Formula; Space group; Functional; Result
C26H26N2O3S; #1; r2SCAN+rVV10; "unit cell volume 530.1 Å³; number of formula units Z 1; volume per atom 9.140 Å³"
Ag2Te2Se; #12; DFT (r2SCAN); unit cell volume (10 atoms) 263.7 Å³
Ni10Co5O16; R-3m; r2SCANh; "unit cell volume (hexagonal axes) 857.5 Å³; number of formula units Z 3"
Li2BiO2(IO3); #58; DFT (r2SCAN); "unit cell volume (36 atoms) 503.3 Å³; volume per atom 13.98 Å³"
AgCrO2(SO4); #11; r2SCAN+U; "unit cell volume 241.7 Å³; number of atoms in the cell 18"
Cd3WN4; #121; PET-MAD-S 1.6 (machine-learned potential); unit-cell volume (Z = 2) 245.2 Å³
wurtzite gallium(III) phosphide; -; PBE+D3(BJ); "volume of the conventional unit cell 82.63 Å³; number of formula units Z 2; volume per atom 20.66 Å³"
NiPt2AgCu4; Pmm2; DFT (r2SCAN); "unit cell volume 105.1 Å³; number of formula units Z 1"
Os2Si; #225; DFT (r2SCAN); "unit-cell volume 177.8 Å³; number of formula units Z 4"
L12 CoNi3; -; SevenNet-l3i5 (machine-learned potential); cell volume (Z = 1) 43.38 Å³
MgPb4Se2S3; #44; DFT (r2SCAN); "unit-cell volume 523.5 Å³; number of atoms in the cell 20; volume per atom 26.18 Å³"
hexagonal Pd2Ge; P-62m; DFT (PBE); "unit cell volume 140.5 Å³; number of atoms in the cell 9"
Hf5Co; Cmcm; DFT (r2SCAN); "cell volume V 479.5 Å³; number of formula units Z 4"
W4Ni3; P6/mmm; r2SCAN+rVV10; "unit cell volume (7 atoms) 93.15 Å³; volume per atom 13.31 Å³"
CuMg7Zn8Be15AlTe32; #111; DFT (r2SCAN); unit-cell volume (Z = 1) 1706 Å³
Sr8RuIr3; Pm-3m; DFT (r2SCAN); "volume of the conventional unit cell 376.5 Å³; number of formula units Z 1"
Ta2W3; I4/mmm; PET-OMat-S (machine-learned potential); "volume of the conventional unit cell 168.9 Å³; number of formula units Z 2"
rock-salt zirconium monocarbide; -; DFT (PBE); "volume of the conventional unit cell 104.5 Å³; number of formula units Z 4"
SiAl5; C2/m; SevenNet-0 (machine-learned potential); "unit cell volume 194.5 Å³; number of formula units Z 2"
FeSi-type AuBe; -; DFT (r2SCAN); volume of the conventional unit cell (8 atoms) 102.9 Å³
Na3Mn4O8; C2/m; DFT (r2SCAN); unit cell volume (Z = 2) 323.4 Å³
Mg2Zn9GaSe12; #6; HSEsol; "unit-cell volume 1112 Å³; number of atoms in the cell 48"
La4PdSi3; #25; DFT (r2SCAN); unit cell volume (Z = 1) 209.2 Å³
Ba2Mg2SeS3; #25; DFT (PBEsol); "cell volume V 203.4 Å³; number of formula units Z 1; volume per atom 25.42 Å³"